## Pd₅ZnSe (P4/mmm, tetragonal), substitutional S impurity at the Se site, sublattice concentration 1/4
PBEsol results
substitutional energy: -0.14 eV

## LaB2C2 (I4/mcm)
r2SCAN results
CIELAB lightness L*: 59
a* coordinate in CIELAB color space: 3
b* value: -2
chroma (C*_ab): 4

## La₂CoGaO₆ (R3̄, rhombohedral), at a temperature of 300 K
r²SCAN+U results
cubic anharmonic force as a percentage of the harmonic force at classical thermal displacements: 15
percentage contribution of four-phonon processes to the scattering of heat-carrying phonons: 14
tunnelling contribution as a percentage of thermal conductivity: 14

## CdSc2SnO6 (R3)
DD-RSH-CAM results
calculated bandgap: 5.24 eV

## AlN (0001̄)/IrSn₂ interface
r²SCAN with HSE06 band edges results
remark: this method failed its lab check
n-type Schottky barrier height: 3.07 eV
p-type Schottky barrier height: 2.53 eV

## Nb₂Se₅ (C2/m, monoclinic)
r2SCAN results
remark: doubtful: it relaxed to a cell whose proportions differ from the given one's by over 8%
wavenumber of the lowest-lying optical phonon at the Brillouin zone centre (negative if imaginary): 17.83 cm⁻¹

## Gd₂OS₂ (P2₁/c, monoclinic), at a temperature of 300 K
r2SCAN results
50% quantile of the κ_L-weighted phonon frequency distribution: 43 cm⁻¹
90% quantile of the κ_L-weighted phonon frequency distribution: 127 cm⁻¹

## Ca₅Ir (Pnma, orthorhombic)
r2SCAN results
product of resistivity and electron mean free path along the least favourable axis: 31.8 ×10⁻¹⁶ Ω m²